r2SCAN+D3(BJ) gives a sheet of Hf2S10SnTi2 (space group C2/m) (1L) a cleavage energy of 0.35 J m⁻².